First-principles data

formula	symmetry	theory	adsorption energy of H2O by r2SCAN [eV]	adsorption energy of NH3 by r2SCAN [eV]	adsorption energy of H2O less that of NH3 by r2SCAN [eV]
RuPt3	P4/nmm, #129	r2SCAN	-0.71	-1.28	0.574